- TiN on Cd2SeTe(110): r2SCAN with HSE06 band edges (remark: this method failed a lab check: a barrier's change between two contacts on one III–V crystal; this method failed a lab check: a barrier's change between two nitrides or other such compounds on Si or Ge) electron barrier -0.0927 eV, hole barrier 1.19 eV